First-principles data

As3CaRh5 (Cmcm) by r2SCAN meta-GGA => cell volume V (Z = 4) 614.5 Å³
wurtzite AlAs (P63mc) by DFT (PBEsol) => unit cell volume 91.60 Å³, number of formula units Z 2, volume per atom 22.90 Å³
Au4BN2Cl (P4/mmm) by PET-OMAD-S (machine-learned potential) => unit cell volume (8 atoms) 122.9 Å³
OsCu5 (Cmmm) by DFT (PBEsol) => unit cell volume 142.1 Å³, number of atoms in the cell 12